Compound; Space group; Method; Remark; Result
amorphous Hf63Si37 oxide; -; r²SCAN+rVV10; a learned potential made the glass; "isochoric specific heat capacity from harmonic phonons at 100 K 0.137 J/g·K; isochoric specific heat capacity from harmonic phonons at 150 K 0.204 J/g·K; isochoric specific heat capacity from harmonic phonons at 200 K 0.259 J/g·K; isochoric specific heat capacity from harmonic phonons at 250 K 0.302 J/g·K; isochoric specific heat capacity from harmonic phonons at 300 K 0.336 J/g·K; isochoric specific heat capacity from harmonic phonons at 400 K 0.382 J/g·K"
Sc2TiNi4Ge4; Immm; r²SCAN; -; DOS(EF) 0.59 per eV per atom